Simulation summary

compound  symmetry  system  method  result
ordered LiTa₀.₅Nb₀.₅O₃  P4mm  mobile electrons  r2SCAN + SOC  thermoelectric power (TEP) at 600 K with doping of 1e+18 per cubic centimetre -618 μV K⁻¹; thermoelectric power (TEP) at 600 K with doping of 1e+19 per cubic centimetre -420 μV K⁻¹; thermoelectric power (TEP) at 600 K with doping of 1e+20 per cubic centimetre -224 μV K⁻¹; thermoelectric power (TEP) at 600 K with doping of 1e+21 per cubic centimetre -53 μV K⁻¹
ScIr₂Ga₇  I4/mmm  -  r2SCAN  reflectivity (450 nm) 52 %; reflectivity (550 nm) 50 %; reflectivity (633 nm) 51 %; reflectivity (650 nm) 52 %
In5Sn  R32  (10-10) surface, 9.9 Å film  r2SCAN  work function φ 4.06 eV
Sc₂ZnVO₆  P1  neutral Va(Sc) (site 1 of 2), 30-atom cell  r2SCAN  mean outward NN displacement Δr around the defect 0.117 Å; displacement d_max of the most displaced host atom 0.442 Å